First-principles data

r²SCAN+rVV10 gives ZrTa2Se6 (C2/m) a bulk modulus K of 41 GPa.
r²SCAN+rVV10 gives La6Bi3As2Te (C2/m, No. 12) an enthalpy of formation of -1.57 eV per atom.
DFT (r2SCAN) predicts that chalcopyrite CuInSe2 (I-42d) (at 300 K) has a 50% quantile of the κ_L-weighted phonon frequency distribution of 25 cm^-1 and a 90% quantile of the κ_L-weighted phonon frequency distribution of 65 cm^-1.
hybrid DFT (HSE06) predicts that Cd vacancy in K3Cd2SbO6 (C2/m) (remark: further charges may be stable) has a transition level ε(+/−) measured from the VBM of 1.00 eV, a transition level ε(+/−) measured down from the CBM of 2.32 eV, a transition level ε(−/2−) measured from the VBM of 1.04 eV and a transition level ε(−/2−) measured down from the CBM of 2.29 eV.